At the DFT (r2SCAN) level, a Ta3B4(010) slab (Immm) shows a work function of 4.1 eV. At the r2SCAN+rVV10 level, a monoclinic Na3ScF6(11-3) slab shows a surface energy of 0.6 J/m^2. At the DFT (r2SCAN) level, BaCa2Ti2O7 (I4/mmm) shows an energy above the convex hull of 26 meV/atom, a cohesion energy of 6.32 eV per atom and a crystallographic density Dx of 4.66 g/cm3. At the HSE06 + SOC level, In0.375Al0.625As0.6875Sb0.3125/Al0.75Ga0.25As0.25Sb0.75 on InP(001) shows a conduction band step from In0.375Al0.625As0.6875Sb0.3125 to Al0.75Ga0.25As0.25Sb0.75 of 0.166 eV, a valence band step from Al0.75Ga0.25As0.25Sb0.75 to In0.375Al0.625As0.6875Sb0.3125 of -0.260 eV, a calculated energy gap of In0.375Al0.625As0.6875Sb0.3125 of 1.331 eV and a calculated energy gap of Al0.75Ga0.25As0.25Sb0.75 of 1.237 eV.